Computed values

tetragonal VWN2 (P4/mmm, no. 123) was studied in WC (remark: another spin order may be lower), where its net moment per formula unit equals 0.92 μB. monoclinic C10H6Cu3N16O4 (P2_1/c, no. 14) was studied in r²SCAN+rVV10, where its total magnetic moment equals 0.00 μB per formula unit. Within r²SCAN+rVV10, Pb26BeS27 (I4/mmm) is found to have a magnetic moment of 0.00 μB per formula unit. Within r²SCAN+rVV10, orthorhombic KZr2Se3S (Cmcm, no. 63) is found to have a M_tot per f.u. of 0.50 μB.